Simulation summary

According to a dielectric-dependent hybrid + spin-orbit coupling, the junction between KTaO<sub>3</sub> and KTa<sub>0.75</sub>Sb<sub>0.25</sub>O<sub>3</sub> on KTaO<sub>3</sub>(001) has a band offset VBM(KTaO<sub>3</sub>) − VBM(KTa<sub>0.75</sub>Sb<sub>0.25</sub>O<sub>3</sub>) of 0.129 eV, a calculated band gap of KTaO<sub>3</sub> of 3.775 eV and a calculated band gap of KTa<sub>0.75</sub>Sb<sub>0.25</sub>O<sub>3</sub> of 4.103 eV.
According to HSE, LaPdIrO<sub>6</sub> [P-31c, #163] has a calculated smallest direct band-gap energy E<sub>g</sub>,dir of 1.58 eV.
At the r²SCAN+U level, FeTaO4 [C2/m] shows an electron effective mass along a direction 18° from [101] of 7.2 m_0, an electron effective mass along [010] of 8.4 m_0 and an electron effective mass along a direction 17° from [10−1] of 15 m_0.
At the r²SCAN with HSE06 band edges level, sulfur-site bromine (Br<sub>S</sub>) in In<sub>6</sub>S<sub>7</sub> [P2<sub>1</sub>/m, #11] (crystallographic site 2e at (0.56, 0.25, 0.59), synthesis conditions most favoring the defect) shows a ΔE<sub>f</sub>(q = +1) with the Fermi energy at the VBM of -0.11 eV and a ΔE<sub>f</sub>(q = 0) with the Fermi energy at the VBM of 0.69 eV.
According to r²SCAN+U, MnCrNbO<sub>6</sub> [P4<sub>2</sub>nm, #102] has a pressure coefficient of the band gap dE_g/dP of 11.0 meV/GPa, a calculated band gap volume deformation potential of -2.54 eV, a d ln M/d ln V of 0.44 and a modulus of hydrostatic compression of 230 GPa.
At the r²SCAN+rVV10 level, inverse perovskite Ba<sub>3</sub>PbO shows a shear modulus μ of 28.5 GPa, a Young's modulus (Y) of 69.4 GPa, a Poisson ratio (ν) of 0.22, a mass per unit volume of 6.50 g/cm³, a modulus of hydrostatic compression of 41.0 GPa and a universal anisotropic index of 0.01.
According to r²SCAN+rVV10, Y<sub>8</sub>AuAs<sub>3</sub>Te<sub>4</sub> [R-3m, #166] has a gold site moment of 0.05 μB.
According to r²SCAN, Nb3Ga2 [P4/mbm] has a bulk modulus of 179 GPa.
At the r²SCAN+rVV10 level, Ni<sub>2</sub>MnTe<sub>3</sub> [P2<sub>1</sub>/m, #11] shows a DOS at E<sub>F</sub> of 0.62 per eV per atom.
At the r²SCAN level, LiF [P63/mmc] shows an ε<sub>s</sub> of 6.0. Measurements on LiF (Fm-3m) find a static permittivity of 9.27 (298 K, static field).
At the r²SCAN level, Cs<sub>3</sub>Ta(O<sub>2</sub>)<sub>4</sub> [I-42m, #121] shows a n(Cs 5p) per atom summed over filled states of 5.9, a VBM-referenced center of mass of the occupied Cs 5p partial DOS of -7.22 eV, a n(Ta 5d) per atom summed over filled states of 2.2, a VBM-referenced center of mass of the occupied Ta 5d partial DOS of -3.62 eV, a n(O 2p) per atom summed over filled states of 4.5 and a VBM-referenced center of mass of the occupied O 2p partial DOS of -3.22 eV.
According to r²SCAN+rVV10, amorphous Ge<sub>44</sub>Ag<sub>21</sub>Te<sub>35</sub> (remark: a learned potential made the glass; this method failed its lab check; its conductivities tend to be low) has a harmonic (Allen-Feldman) thermal conductivity at 600 K of 0.197 W/(m·K).
At the r²SCAN level, Ti<sub>3</sub>InO [Cmcm, #63] shows a shear modulus μ of 65.1 GPa, a Young's modulus (Y) of 169 GPa, a Poisson ratio (ν) of 0.30, a mass per unit volume of 6.13 g/cm³, a modulus of hydrostatic compression of 141 GPa and a universal anisotropic index of 0.41.
According to r²SCAN+U, SrMoAsO<sub>6</sub> [P312, #149] has a n(Mo 4d) per atom summed over filled states of 3.4, a VBM-referenced center of mass of the occupied Mo 4d partial DOS of -4.56 eV, a n(As 4s) per atom summed over filled states of 0.7, a VBM-referenced center of mass of the occupied As 4s partial DOS of -10.02 eV, a n(As 4p) per atom summed over filled states of 1.1 and a VBM-referenced center of mass of the occupied As 4p partial DOS of -6.50 eV.
At the r²SCAN level, Y<sub>3</sub>Pt<sub>4</sub>Ga<sub>2</sub> [C2/m, #12] shows a reflectivity for light of wavelength 450 nm of 42 %, a reflectivity for light of wavelength 550 nm of 45 %, a reflectivity for light of wavelength 633 nm of 56 % and a reflectivity for light of wavelength 650 nm of 57 %.
According to r²SCAN, MgCdS<sub>2</sub> [Pna2<sub>1</sub>, #33] (absolute temperature 300 K) has a cubic anharmonicity of the forces at classical thermal amplitudes as a percentage of the harmonic term of 23, a four-phonon scattering as a percentage of all scattering of heat-carrying phonons of 12 and a coherence contribution to lattice thermal conductivity in percent of 2.